Computed values

Compound, Symmetry, System, Functional, Remark, Surface energy γ [J m⁻²]
AgRb2Cl3, Pnma, "(100)-oriented surface, Rb-terminated, with Cl beneath", r2SCAN+rVV10, -, 0.4
SnAu2BaS4, C222_1, "(010)-oriented surface, Ba-terminated, with 2 S beneath", r2SCAN+rVV10, -, 0.6
BeNdB2ON3, P31c, (10-10)-oriented surface, r²SCAN, -, 1.7
Sn7Fe3, Im-3m, (110)-oriented surface, r²SCAN, -, 0.6
Sr2RhO5, Pna21, (120) surface, r²SCAN, may be polar, 0.8
Ba2PoMnO6, Fm-3m, "(110)-oriented surface, 11.6 Å thin film", vdW-DF-C09, not the ground state; doubtful: it includes the strain energy of another functional's geometry, 1.5
Bi9Sb4As3, R-3m, (11-23) surface, r2SCAN+rVV10, perhaps lowered by a distortion, 0.4
Pt2SrGe, P6_3/mmc, "(10-10)-oriented surface, 11.3 Å thin film", r²SCAN, -, 1.4